DFT results

Formula & Symmetry & measured & Theory & Energy above the convex hull [meV per atom] & Cohesive energy per atom [eV per atom] & ρ [g/cc] \\
\hline
orthorhombic perovskite MgTiO3 & Pnma & MgTiO3 (hexagonal, R-3): density = 3.85 g/cm³ (298 K) & r2SCAN meta-GGA & 81 & 6.14 & 4.06 \\